{"formula": "tetragonal O6 Pt2 Ti1", "sg": "P4₂/mnm, tetragonal", "xc": "r2SCAN+U, quasi-harmonic to first order, at constant pressure, with the electrons' part, if any", "C_P (r²SCAN+U, T = 300 K) [J/(mol K)]": 161.1}
{"formula": "Y4Cr2NbSbO14", "sg": "C2", "xc": "r2SCAN+U, quasi-harmonic to first order, at constant pressure, with the electrons' part, if any", "C_P (r²SCAN+U, T = 300 K) [J/(mol K)]": 425}